Calculated properties

[DFT (r2SCAN)] Li4Ca3Si2N6 (C2/m), (001) surface: surface energy = 1.16 J/m²
[r2SCAN+U+rVV10] CuGeO3 (P21/m), (001) surface: surface energy = 0.29 J/m²
[PET-OMat-S (machine-learned potential)] rhombohedral In8AuPd6 (R-3), (11-20) facet, d_slab = 7.8 Å: surface energy = 0.90 J/m²
[r2SCAN+D4] tetragonal Al2Cu5Si (I4/mmm), (100) facet, d_slab = 3.8 Å: surface energy = 1.65 J/m²
[DFT (r2SCAN)] hexagonal Nb2Ti3Ge3 (P6_3/mcm), (11-22) facet: surface energy = 1.91 J/m²
[DFT (r2SCAN)] Gd2Ni2In (Cmmm), (010) surface: surface energy = 1.18 J/m²
[PET-OMat-S (machine-learned potential)] tetragonal NiCo2 (I4_1/amd), (001) facet, d_slab = 15.5 Å: surface energy = 2.46 J/m²
[r2SCAN+rVV10] monoclinic In4Bi2S9 (P2_1/m), (001) facet: surface energy = 0.58 J/m²
[DFT (r2SCAN)] tetragonal NiYP2 (I-4m2), (103) facet, non-spin-polarized: surface energy = 1.28 J/m²
[HISS] tetragonal GaPdY2 (P4/mmm), (110) facet, d_slab = 7.4 Å (remark: doubtful: it includes the strain energy of another functional's geometry): surface energy = 1.17 J/m²
[PET-OMat-S (machine-learned potential)] monoclinic RuLa6Te5 (C2/m), (100) facet, d_slab = 11.0 Å: surface energy = 0.66 J/m²
[r2SCAN+D3(BJ)] Au3InSb2 (I4/mmm), (110) surface, 8.4 Å film: surface energy = 0.65 J/m²
[r2SCAN+rVV10] tetragonal SnAg3Te4 (I-42m), (103) facet: surface energy = 0.44 J/m²
[DFT (PBEsol)] tetragonal La2AsSe (P4/mmm), (110) facet, d_slab = 12.1 Å: surface energy = 0.61 J/m²
[r2SCAN+rVV10] YZnAsO (P4/nmm), (102) surface: surface energy = 0.92 J/m²
[DFT (r2SCAN)] MgHfN2 (I41/amd), (001) surface, ending in N over MgHf: surface energy = 1.40 J/m²
[DFT (r2SCAN)] ω-Al7Cu2Ru, (211) facet: surface energy = 1.52 J/m²
[DFT (r2SCAN)] WMo7 (R-3m), (12-32) surface: surface energy = 3.19 J/m²
[PET-OMat-S (machine-learned potential)] Pu (Fddd), (010) surface, 12.4 Å film: surface energy = 1.59 J/m²
[DFT (r2SCAN)] Na3Sr2TaO6 (Fddd), (103) surface: surface energy = 0.67 J/m²
[DFT (PBEsol)] tetragonal Pd4CaGe2 (P4_2/mnm), (001) facet, d_slab = 7.7 Å: surface energy = 1.50 J/m²
[DFT (r2SCAN)] orthorhombic FeMnGdO5 (Pbam), (121) facet: surface energy = 1.47 J/m²
[r2SCAN+rVV10] HgCdO2 (Pnnm), (101) surface: surface energy = 0.80 J/m²
[DFT (r2SCAN)] CuCd2GaS4 (I-42m), (102) surface: surface energy = 0.50 J/m²
[SevenNet-l3i5 (machine-learned potential)] rhombohedral BiRbF6 (R-3), (11-20) facet, d_slab = 3.9 Å: surface energy = 0.07 J/m²
[DFT (r2SCAN)] HfNbGe (Pnma), (103) surface: surface energy = 2.31 J/m²
[optB88-vdW] monoclinic Ag3Au2Pd2 (C2/m), (110) facet, d_slab = 7.3 Å (remark: doubtful: it includes the strain energy of another functional's geometry): surface energy = 1.46 J/m²
[DFT (r2SCAN)] tetragonal Bi2TmO4Cl (P4/mmm), (102) facet, top layer O, then O and Bi: surface energy = 0.61 J/m²
[DFT (PBEsol)] tetragonal Ru2SrBaO6 (I-42m), (100) facet, d_slab = 8.3 Å (remark: doubtful): surface energy = 1.22 J/m²
[DFT (r2SCAN)] orthorhombic Ni2LaAs2 (Pnma), (001) facet, non-spin-polarized: surface energy = 1.15 J/m²
[DFT (r2SCAN)] monoclinic PtCa3Si3 (C2/m), (010) facet, top layer PtCa3Si3, then PtCa3Si3: surface energy = 1.18 J/m²
[r2SCAN+SOC] monoclinic NbTa3C (C2/m), (110) facet, d_slab = 12.5 Å (remark: doubtful: it includes the strain energy of another functional's geometry): surface energy = 3.27 J/m²